Calculated properties

We ran DFT (PBEsol) on KVOF3 (Amm2) and found that its width of the frontier d band is 1.34 eV, its strongest hopping in the frontier d bands is 0.173 eV, its dimensions in which the strong hoppings join the ions is 2 and its spread of the frontier d orbitals' levels is 0.00 eV.
When Li2CuO2 (Immm) (bands: r2scan) is calculated with r2SCAN meta-GGA, the width of the frontier d band is 1.08 eV, the strongest hopping in the frontier d bands is 0.079 eV, the dimensions in which the strong hoppings join the ions is 3 and the spread of the frontier d orbitals' levels is 0.00 eV.